Simulation summary

Task: estimate the r2SCAN result for Pd6Cu5Ge (space group Cmmm).
Answer: average volume per atom 13.4 Å3/atom

Q: What does r2SCAN+U give for UAg3Br2Cl6 (space group C2/m, #12)?
A: The average volume per atom is 28.8 Å3/atom.

Task: estimate the r2SCAN result for Ta$_{2}$Nb$_{4}$C$_{5}$ (space group C2/m, monoclinic).
Answer: average volume per atom 12.2 Å3/atom

Task: estimate the PBEsol result for Ag2CuPTe4 (space group I-4).
Answer: average volume per atom 27.8 Å3/atom